Calculated properties

Calculations on monoclinic Co2Sb2O5 [P2_1/c, monoclinic] with r²SCAN+U+rVV10 yield a ΔH_f of -1.3 eV atom⁻¹.
With HSE06 + spin-orbit coupling, we obtain for monoclinic tantalum trisulfide [P2_1/m, monoclinic] a zero-doping Seebeck coefficient at 300 K in the third most conductive principal direction of -421 μV K⁻¹, a zero-doping Seebeck coefficient at 600 K in the third most conductive principal direction of -181 μV K⁻¹ and a zero-doping Seebeck coefficient at 900 K in the third most conductive principal direction of -97 μV K⁻¹.
With r²SCAN, we obtain for Sr2Rh3As2 [C2/m] a nearest-neighbour Rh–As distance of 2.40 Å and a nearest-neighbour Sr–As distance of 3.12 Å.
Calculations on TaNb2C3 [P4/nmm] with DFT-LDA (remark: doubtful: it includes the strain energy of another functional's geometry) yield a ΔH_f of -0.7 eV atom⁻¹.
With r²SCAN, we obtain for ZrV2Ga2 [I4/mmm] a reflectance at 450 nm of 54 %, a reflectance at 550 nm of 54 %, a reflectance at 633 nm of 54 % and a reflectance at 650 nm of 53 %.
With PBE0, we obtain for B on N's site next to Mg on B's site in h-BN [P63/mmc] (remark: B_N–Mg_B(-3) has rearranged away from the named sites; B_N–Mg_B(-3) may not be converged) a (−1/−3) CTL above the VBM of 5.48 eV.
With r²SCAN, we obtain for orthorhombic IrY2Si [Amm2, orthorhombic] a B_0 of 99 GPa.
With PBEsol+DMFT, we obtain for rhombohedral Ga4Mn3 [R-3m, rhombohedral] a largest long-lived d-shell local moment in the paramagnetic state of 2.830 μB and a largest instantaneous d-shell moment m_inst of 3.155 μB.
With r²SCAN+rVV10, we obtain for orthorhombic Bi3Pd5Ba2 [Ibam, orthorhombic] a bismuth 6p occupation number per atom of 3.6 and an occupied Bi 6p band center relative to the Fermi level of -3.06 eV.
Calculations on cubic AlMg6O8 [Fm-3m, cubic] with r²SCAN+rVV10 yield a density of 3.47 g/cc, a decomposition energy ΔE_d (compound minus competing phases) of 112 meV per atom, a cohesive energy of 5.38 eV atom⁻¹ and a density of states at the Fermi level of 0.39 per eV per atom.
Calculations on cubic cesium hexachloroselenate [Fm-3m, cubic] with r²SCAN+rVV10 yield a linear pressure coefficient of E_g of -120 meV/GPa, a computed volume deformation potential of the band gap a_V of 1.92 eV, a computed logarithmic volume derivative of the minimum direct bandgap of 1.20 eV and an inverse volume compressibility of 16.1 GPa.
Calculations on Cu3Ge15O26 [Cm] with r²SCAN yield an energy width of the hyperbolic regime of 0.34 eV, a CIELAB chroma C*_ab of 11, a CIELAB lightness of 51, a color coordinate a* of 0.00, a CIE 1976 colour parameter b* of 11 and a smallest eigenvalue of the plasma frequency tensor of 0.62 eV.
Calculations on a-Al2O3–SiO2 (85.2 mol% Al2O3, 14.8 mol% SiO2) with r²SCAN+rVV10 (remark: a learned potential made the glass; this method failed its lab check; its conductivities tend to be low) yield a k_AF (T = 600 K) of 1.93 W m-1 K-1.
With r²SCAN, we obtain for orthorhombic Mo2VB2 [Cmmm, orthorhombic] a free-carrier plasma energy without interband screening of 5.00 eV, an unscreened plasma energy (minimum over polarisation directions) of 4.25 eV, a position of the lowest plasmon resonance of 11.26 eV, a solar absorptance α_s (opaque) of 41 %, a light transmittance τ_v of a 10 nm layer of 22 % and an energy width ΔE of the hyperbolic window of 0.00 eV.
With PBEsol+D3(BJ), we obtain for orthorhombic Ga2PSb [Pmc2_1, orthorhombic] a ΔH_f of -0.2 eV atom⁻¹.
Calculations on hexagonal Ga5Ba5Si [P-6m2, hexagonal] with r²SCAN yield a B_0 of 33 GPa.
Calculations on trigonal TaGeSi [P3_212, trigonal] with r²SCAN yield a Bader volume averaged over Ta sites of 14.2 Å³, a Bader volume averaged over Ge sites of 16.0 Å³ and a Bader volume averaged over Si sites of 15.4 Å³.
Calculations on a neutral Hf monovacancy (VHf) in cubic IrMnHf2 [Fm-3m, cubic] (32-atom host supercell, chemical potentials taken from the elemental phases) with r²SCAN+rVV10 (remark: doubtful: it includes the strain energy of another functional's geometry) yield an E_form of 4.8 eV.
Calculations on orthorhombic Al2AuMg [Cmcm, orthorhombic] with r²SCAN yield a N(E_F) including spin-orbit coupling of 0.31 per eV per atom.
With r²SCAN + spin-orbit coupling, we obtain for valence-band holes in trigonal Mg2CaP2 [P-3m1, trigonal] a maximum PF/τ at 300 K with a Seebeck coefficient of at least 100 μV/K in magnitude of 5.0 ×10¹⁰ W/(m K² s) and a maximum PF/τ at 600 K with a Seebeck coefficient of at least 100 μV/K in magnitude of 28 ×10¹⁰ W/(m K² s).
Calculations on Zn2Al2S5 [P21] with r²SCANh yield a computed minimum direct energy gap of 4.38 eV, a density of 3.07 g/cc and a decomposition energy ΔE_d (compound minus competing phases) of 15 meV per atom.
Calculations on monoclinic Zn3Ag2F8 [C2/m, monoclinic] with r²SCAN + spin-orbit coupling yield a SOC-induced valence-band spin splitting of 0.00 meV, a valence-band spin-splitting constant of 0.00 eV Å, a SOC-induced conduction-band spin splitting of 0.00 meV and a spin-splitting coefficient α_CB of 0.00 eV Å.
With r²SCAN, we obtain for trigonal Yb3P6O6N8 [P-3, trigonal] an energy above the ground-state hull of 20 meV per atom, a cohesive energy of 5.22 eV atom⁻¹, a density of 5.75 g/cc and a formation energy with SOC of -1.652 eV atom⁻¹.
Calculations on orthorhombic Ir3VTi4 [Pmmm, orthorhombic] with r²SCAN yield a magnetization of 0.042 T and a DOS spin polarization at E_F of -23 %.
With r²SCAN+rVV10, we obtain for orthorhombic TiK2P2 [Ibam, orthorhombic] a m_e* along c of 1.5 m_0, an electron effective mass m_e* along the a direction of 2.6 m_0 and an electron effective mass along b of 3.2 m_0.
With r²SCAN, we obtain for orthorhombic Sn4CrTi2 [Ama2, orthorhombic] a density of 7.10 g/cc, a decomposition energy ΔE_d (compound minus competing phases) of 113 meV per atom, a cohesive energy of 3.80 eV atom⁻¹ and a density of states at the Fermi level of 0.56 per eV per atom.
With r²SCAN, we obtain for hexagonal Sn2InPt2 [P6_3/mmc, hexagonal] a real part of the dielectric function at 633 nm of -1.5 and an imaginary dielectric function ε_2(633 nm) of 15.
With optB86b-vdW, we obtain for orthorhombic Al2Zn [Cmcm, orthorhombic] a ΔH_f of 0.0 eV atom⁻¹.
With r²SCAN, we obtain for monoclinic RhHf2Ge2 [C2/m, monoclinic] a N(E_F) including spin-orbit coupling of 0.36 per eV per atom.
With HSE, we obtain for orthorhombic Ti2Hf2CN3 [Cmmm, orthorhombic] a computed band gap E_g of 0.0 eV.
With OFR2, we obtain for monoclinic Cu2AgRu [P2/m, monoclinic] (+3.6% equibiaxial strain in (001)) a cell volume per atom of 14 Å³ per atom.
With GGA-PBEsol, we obtain for orthorhombic TaNb2AsBi2 [Imm2, orthorhombic] a frequency of the lowest Γ-point optical mode (negative values denote imaginary frequencies) of 27.74 cm^-1.